According to rev-vdW-DF2, CdTeMoO<sub>6</sub> (P-42<sub>1</sub>m, tetragonal) has a unit-cell volume (Z = 2) of 254.5 Å³ and a volume per atom of 14.14 Å³.
According to LDA, Sc2SeS (P63/mmc) has a unit-cell volume of 143.3 Å³ and a number of atoms in the cell of 8.
At the r2SCAN level, Ru<sub>48</sub>W<sub>15</sub>Y (Fmm2, orthorhombic) shows a unit-cell volume (256 atoms) of 3630 Å³.
At the r2SCAN level, NaSbO<sub>2</sub> (C2/c, monoclinic) shows a unit-cell volume (Z = 4) of 244.7 Å³ and a volume per atom of 15.29 Å³.
At the PBEsol level, NbCrCN (C2/m, monoclinic) shows a unit-cell volume (Z = 4) of 155.6 Å³ and a volume per atom of 9.725 Å³.
At the LDA level, Ga<sub>2</sub>MgSiN<sub>4</sub> (I-42m, tetragonal) shows a unit-cell volume (Z = 2) of 173.0 Å³.
At the PBEsol level, PdNiSr<sub>4</sub>Ra<sub>2</sub>O<sub>10</sub> (C2/m, monoclinic) shows a unit-cell volume (36 atoms) of 534.8 Å³.
At the PBEsol level, SnK<sub>4</sub>S<sub>4</sub> (P-43m, cubic) shows a unit-cell volume of 268.4 Å³, a number of atoms in the cell of 9 and a volume per atom of 29.82 Å³.
At the r2SCAN level, LiNaH<sub>2</sub> (P4/mmm, tetragonal) shows a unit-cell volume of 44.90 Å³, a number of formula units Z of 1 and a volume per atom of 11.22 Å³.
According to PBE, KAgSnF6 (F-43m) has a unit-cell volume (Z = 4) of 701.1 Å³.
According to r2SCAN, Rb2HgSiSe4 (I-42m) has a unit-cell volume (16 atoms) of 476.0 Å³.
At the PBE level, CsCu2Br3 (Cmcm) shows a unit-cell volume (Z = 4) of 751.2 Å³.
According to LDA, Hg<sub>6</sub>SeTe<sub>5</sub> (P3m1, trigonal) has a unit-cell volume (12 atoms) of 395.2 Å³.
According to PET-OMAD-S (machine-learned potential), CsGeI2Br (Pmmm) has a unit-cell volume of 186.3 Å³ and a number of atoms in the cell of 5.
At the PBEsol level, Ba3Zr2O7 (I4/mmm) shows a unit-cell volume (24 atoms) of 381.3 Å³.
According to PET-OMAD-S (machine-learned potential), CuBe<sub>3</sub> (C2/m, monoclinic) has a unit-cell volume of 138.3 Å³ and a number of formula units Z of 4.
At the SevenNet-0 (machine-learned potential) level, SrVBi2 (I4/mmm) shows a unit-cell volume of 478.9 Å³ and a number of formula units Z of 4.
At the r2SCAN level, ZnCuBaSi<sub>2</sub> (I-4m2, tetragonal) shows a unit-cell volume (10 atoms) of 195.4 Å³.
At the HSEsol level, Al<sub>2</sub>CaTe<sub>4</sub> (P4/nbm, tetragonal) shows a unit-cell volume (14 atoms) of 426.3 Å³.
According to r2SCAN, TaTl<sub>3</sub>O<sub>4</sub> (P6<sub>3</sub>/m, hexagonal) has a unit-cell volume (Z = 2) of 395.2 Å³.
According to r²SCAN+U, NiNa<sub>2</sub>Si<sub>4</sub>O<sub>10</sub> (P-1, triclinic) has a unit-cell volume (Z = 2) of 428.4 Å³.
At the r²SCAN+rVV10 level, Cr<sub>3</sub>ScS<sub>6</sub> (R-3, rhombohedral) shows a unit-cell volume (hexagonal axes) of 542.1 Å³ and a number of formula units Z of 3.
According to AM05, In<sub>5</sub>PSb<sub>4</sub> (R3m, rhombohedral) has a unit-cell volume (hexagonal axes, 30 atoms) of 990.1 Å³.
At the LDA level, In<sub>2</sub>Hf<sub>6</sub>N (Fm-3m, cubic) shows a unit-cell volume of 665.4 Å³ and a number of atoms in the cell of 36.